{"compound": "Al2 As1 In1 Sb2", "space_group": "Imm2", "method": "DFT (PBE)", "unit-cell volume [Å³]": 355.4, "number of formula units Z": 2, "volume per atom [Å³]": 29.61}
{"compound": "Os3 S8", "space_group": "R-3", "method": "DFT (r2SCAN)", "unit-cell volume (hexagonal axes, 33 atoms) [Å³]": 551.4, "volume per atom [Å³]": 16.71}
{"compound": "cubic arsenious oxide", "method": "DFT (r2SCAN)", "volume of the unit cell (80 atoms) [Å³]": 1412}
{"compound": "Ni6 Ta1 Zr1", "space_group": "Pmma", "method": "DFT (r2SCAN)", "unit-cell volume [Å³]": 198.1, "number of formula units Z": 2}
{"compound": "Ti2NbMo3", "space_group": "R-3m", "method": "DFT (r2SCAN)", "unit cell volume (hexagonal axes, Z = 3) [Å³]": 310.1}
{"compound": "MgLi2SnS4", "space_group": "I-42m", "method": "DFT (PBEsol)", "unit cell volume [Å³]": 347.8, "number of atoms in the cell": 16}
{"compound": "Co4 Si5 V1", "space_group": "P3m1", "method": "DFT (PBEsol)", "conventional cell volume (10 atoms) [Å³]": 125.9}
{"compound": "NaLiSe", "space_group": "Cmme", "method": "DFT (PBEsol)", "unit cell volume [Å³]": 307.7, "number of atoms in the cell": 12}
{"compound": "Ga2 Si1 Te1", "space_group": "I-42d", "method": "hybrid DFT (HSE06)", "cell volume V (Z = 4) [Å³]": 415.8, "volume per atom [Å³]": 25.99}
{"compound": "NaO (disodium peroxide)", "space_group": "Immm", "method": "r2SCAN+rVV10", "unit cell volume [Å³]": 101.8, "number of atoms in the cell": 8}
{"compound": "K2Au2SeS3", "space_group": "Amm2", "method": "DFT (PBEsol)", "unit-cell volume [Å³]": 399.1, "number of atoms in the cell": 16}
{"compound": "Al3 Ga2 Li3 Pd1", "space_group": "P-62m", "method": "r2SCAN-L", "cell volume V [Å³]": 137.4, "number of formula units Z": 1, "volume per atom [Å³]": 15.27}
{"compound": "Ca4 Hg1 O5", "space_group": "I4/m", "method": "DFT (PBEsol)", "unit-cell volume [Å³]": 272.6, "number of formula units Z": 2}
{"compound": "Ga1 In1 N1 Sb1", "space_group": "P3m1", "method": "PBE+D4", "unit cell volume (4 atoms) [Å³]": 87.46}
{"compound": "CdHgSeTe", "space_group": "R3m", "method": "Stillinger-Weber (force field)", "volume of the unit cell (hexagonal axes) [Å³]": 370.7, "number of formula units Z": 3}
{"compound": "Ag1 Co1 Cu3", "space_group": "R3m", "method": "BEEF-vdW", "cell volume V (hexagonal axes, 15 atoms) [Å³]": 201.6}
{"compound": "Co4 Ni5", "space_group": "I4/mmm", "method": "EAM (force field)", "unit cell volume (18 atoms) [Å³]": 198.3}
{"compound": "Cu1 V7", "space_group": "I4/mmm", "method": "DFT (PBEsol)", "unit cell volume (Z = 2) [Å³]": 204.3}
{"compound": "Ag1 Ba2 Co1 N1", "space_group": "P4/mmm", "method": "BEEF-vdW", "unit-cell volume [Å³]": 122.9, "number of atoms in the cell": 5, "volume per atom [Å³]": 24.58}
{"compound": "Pb1 Pd4 Sc4 Sn1", "space_group": "P4/m", "method": "MACE-MPA-0 (machine-learned potential)", "cell volume V [Å³]": 196.6, "number of formula units Z": 1}
{"compound": "Cd1 Se1 Te1 Zn1", "space_group": "R3m", "method": "r2SCAN+rVV10", "unit cell volume (hexagonal axes, 12 atoms) [Å³]": 338.9, "volume per atom [Å³]": 28.24}
{"compound": "Sc2HfO5", "space_group": "C2/m", "method": "DFT (r2SCAN)", "unit cell volume [Å³]": 213.4, "number of formula units Z": 2, "volume per atom [Å³]": 13.34}
{"compound": "As1 Cd1 F6 K1", "space_group": "P312", "method": "DFT (r2SCAN)", "volume of the unit cell (9 atoms) [Å³]": 158.2, "volume per atom [Å³]": 17.58}
{"compound": "rutile iron difluoride", "method": "vdW-DF3-opt2", "volume of the conventional unit cell (Z = 2) [Å³]": 72.36}